When CrNiSb2 (P-3m1, trigonal) is calculated with r²SCAN, the Cr 3d PDOS at E_F (states/eV/Cr atom) is 0.47, the Ni 3d PDOS at E_F (states/eV/Ni atom) is 0.50, the Sb 5s PDOS at E_F (states/eV/Sb atom) is 0.075 and the Sb 5p PDOS at E_F (states/eV/Sb atom) is 0.28.